{"formula": "ScGaAl2N4", "sg": "Cm, #8", "xc": "vdW-DF-C09", "remark": "doubtful: it includes the strain energy of another functional's geometry", "ΔE_f [eV/atom]": -1.51}
{"formula": "Y4In3", "sg": "R-3, #148", "xc": "r2SCAN", "ΔE_f [eV/atom]": -0.55}
{"formula": "PdPtGe4", "sg": "Pnc2, #30", "xc": "r2SCAN", "ΔE_f [eV/atom]": -0.23}
{"formula": "monoclinic TlGaSe2", "sg": "C2/c", "xc": "r2SCAN+rVV10", "ΔE_f [eV/atom]": -0.67}
{"formula": "CrRh5As", "sg": "P4/mmm, #123", "xc": "r2SCAN", "ΔE_f [eV/atom]": -0.22}
{"formula": "CoIr2", "sg": "Immm, #71", "xc": "r2SCAN", "ΔE_f [eV/atom]": 0.05}
{"formula": "Ag2ZnSnS4", "sg": "I-4", "xc": "HSE06", "ΔE_f [eV/atom]": -0.49}
{"formula": "Ag8InGa2", "sg": "C2/m", "xc": "r2SCAN", "ΔE_f [eV/atom]": -0.01}